Crystal	Space group	Case	Theory	Remark	Result	measured
Li3YAu12	Im-3m	-	r2SCAN	with spin-orbit coupling	energy above the convex hull of competing phases 53 meV/atom	-
BeGaB3O7	C2/m	(131) surface	r2SCAN	-	E_vac − E_VBM 7.79 eV	-
Na2ZnSe2	Ibam	-	r²SCAN+rVV10	-	shear modulus G 13 GPa; E-modulus 35 GPa	-
C9H4BrNS3	C2/c	-	r²SCAN+rVV10	-	energy above the ground-state hull 402 meV/atom; cohesive energy 5.03 eV atom⁻¹; mass per unit volume 1.97 g/cc	-
BaMnP2O7(01-1) surface	P-1	O-terminated, with O and Ba beneath	r²SCAN+U	-	surface energy σ 0.60 J/m2	-
Mn2FeZnC	P4/mmm	-	r2SCAN	-	largest on-site spin moment (sphere-integrated) 2.96 μ_B	-
BaZrTeO6	P312	temperature: 300	r2SCAN	-	lattice thermal conductivity along [001] at 300 K obtained by solving the BTE with r2SCAN force constants 2.80 W m-1 K-1	-
YAcFe2O6	Cm	-	HSE06	-	calculated direct gap E_g^dir 3.61 eV; calculated band gap with SOC 3.59 eV	-
amorphous As44Te56	-	-	a learned potential	-	ρ_mass 5.399 g/cc; number density 31.138 atoms/nm³; ⟨CN⟩ 2.607	-
CdHg4Te5	I-4m2	-	Stillinger-Weber (force field)	-	C44 18.58 GPa; isotropic Poisson ratio (VRH) 0.338; longitudinal wave velocity of the polycrystalline aggregate 2.871 km s⁻¹; polycrystalline transverse sound velocity 1.422 km s⁻¹; Debye temperature from elastic constants 147.0 K	-
RbTl3I4	Cmmm	-	r²SCAN+rVV10	-	hole eff. mass (c direction) 0.42 m₀; hole mass along the b-axis 0.45 m₀; hole effective mass along the a axis 0.45 m₀	-
Al4Sb3As	P-43m	holes	HSE06 + spin-orbit coupling	-	S at carrier concentration 1e+18 cm⁻³ and T = 600 K 541 μV/K; S at carrier concentration 1e+19 cm⁻³ and T = 600 K 345 μV/K; S at carrier concentration 1e+20 cm⁻³ and T = 600 K 168 μV/K; S at carrier concentration 1e+21 cm⁻³ and T = 600 K 63 μV/K	-
CaIn4Se7(11-1) surface	C2	-	r2SCAN	perhaps lowered by a distortion	surface energy σ 0.40 J/m2	-
PuWB3	P21/m	-	r2SCAN	-	magnitude of the Pu spin magnetic moment with spin-orbit coupling 4.10 μ_B	-
Sc7N	R-3m	-	r2SCAN	-	mass per unit volume 3.18 g/cc; energy above the convex hull of competing phases 14 meV/atom; cohesive energy 4.66 eV atom⁻¹; total density of states (TDOS) at E_F 0.60 per eV per atom	-
Tm2CoGe2	C2/m	-	r2SCAN	-	incompressibility 100 GPa	-
AlInN2	P-4m2	-	PBEsol	-	mean κ_lat (T = 300 K) 105.5 W m-1 K-1; κ_L perpendicular to c at 300 K 118.6 W m-1 K-1; c-axis lattice thermal conductivity at 300 K 79.31 W m-1 K-1; average lattice thermal conductivity of the isotopically pure crystal at 300 K 106.7 W m-1 K-1	-
Ba6BiP3	P21/m	-	HSE06 + spin-orbit coupling	-	conductivity-to-relaxation-time ratio (undoped, most conductive direction, 600 K) 0.0062 ×10¹⁸ per Ω m s; conductivity-to-relaxation-time ratio (undoped, most conductive direction, 900 K) 0.14 ×10¹⁸ per Ω m s; second-highest principal conductivity over scattering time at 600 K without doping 0.0014 ×10¹⁸ per Ω m s; second-highest principal conductivity over scattering time at 900 K without doping 0.025 ×10¹⁸ per Ω m s; undoped σ/τ along the least conducting axis at 600 K 0.0010 ×10¹⁸ per Ω m s; undoped σ/τ along the least conducting axis at 900 K 0.018 ×10¹⁸ per Ω m s	-
La4Ni3Ir	Pmm2	-	r2SCAN	metallic, and in good metals electrons carry most of the heat	Wiedemann–Franz estimate of κ_e at T = 300 K 17 W m-1 K-1; B/G 4.16; longitudinal elastic wave velocity (v_l) 3.17 km s⁻¹; shear-wave speed c_s 1.35 km s⁻¹; Debye sound velocity v_D 1.53 km s⁻¹; Debye temperature 160 K; minimum lattice contribution to the thermal conductivity 0.40 W m-1 K-1	-
Ti5Mn2Ga	I4/mmm	-	r²SCAN + spin-orbit coupling	-	magnetic anisotropy constant K 0.099 MJ/m³; magnetic anisotropy ΔE 0.025 meV per magnetic atom; anisotropy field B_a 0.71 T; magnetic hardness parameter κ 1.00; theoretical limit of the magnetic energy product (BH)_max 25 kJ/m³; spin-only magnetisation 0.35 T	-
wurtzite BeS	P63mc	-	LDA	-	calculated min. direct gap 5.010 eV	-
TiS3	P21/m	-	r²SCAN+rVV10	-	maximum directional lattice thermal conductivity at 300 K from the Boltzmann transport equation with r2SCAN 15.96 W m-1 K-1	-
YSc3Se6	P21/m	interstitial Sc, in the growth that favours it most	r²SCAN with HSE06 band edges	further charges may be stable	defect formation enthalpy with the Fermi energy at midgap -1.00 eV	-
KMgAlBr6	P-31c	-	r²SCAN+rVV10	-	energy above the ground-state hull 68 meV/atom; cohesive energy 3.26 eV atom⁻¹; mass per unit volume 3.45 g/cc	-
CdGeAsP(110) surface	Cc	terminated by a half layer of Cd, with As beneath and, on the other side, terminated by a half layer of Cd, with As and Ge beneath	r2SCAN	-	mean specific surface energy 0.78 J/m2; isotropic part of the mean tensile surface stress 0.7 N/m	-
P2S3	Pnma	-	r²SCAN+D3(BJ)	-	formation energy from the elements -0.11 eV atom⁻¹	P2S3 (phase not stated): formation enthalpy = -19.2 kcal/mol (298 K)
BaAg8Te6	R-3	-	PBEsol	-	near-Fermi-level density of states (DOS, window half-width ≈ 0.4 eV) 0.507 states/eV per atom	-
LaCoGa2	Cmmm	-	r²SCAN + spin-orbit coupling	-	orbital magnetic moment of cobalt with spins along c 0.084 μ_B	-
La6PtP2Se3	C2/m	-	r²SCAN+rVV10	-	cell volume per atom 28.0 Å³ per atom	-
Cs2OTe2	Cc	(010) surface	r²SCAN+rVV10	-	surface energy σ 0.22 J/m2	-
Mo2Ru3Al	Cmmm	-	SevenNet-l3i5 (machine-learned potential)	-	frequency of the lowest Γ-point optical mode (negative values denote imaginary frequencies) 20.90 cm⁻¹	-
PbS2	I4/mcm	+1.2% strain applied along the [100] axis	r²SCAN+SOC	-	cell volume per atom 23.9 Å³ per atom	-